ZrNbAl2Ga2 (space group Imm2) by SCAN+rVV10 → average volume per atom 16.1 Å3/atom
Sr3BiMn2Ti2O12 (space group C2/m) by r2SCAN+U → calculated energy gap 1.24 eV
Sr$_{2}$MnGaO$_{5}$ (space group Fmmm, no. 69) by r2SCAN+U → B/G 2.01, P-wave velocity V$_{P}$ 6.20 km s⁻¹, transverse sound velocity 3.40 km s⁻¹, average sound speed v$_{avg}$ 3.79 km s⁻¹, Debye temperature 475 K, minimum lattice thermal conductivity κ$_{min}$ 1.3 W m-1 K-1
Sc8TeSe3 (space group I4mm) by mBEEF → D(E) averaged from about 0.4 eV below to about 0.4 eV above E$_{F}$ 0.709 states/eV per atom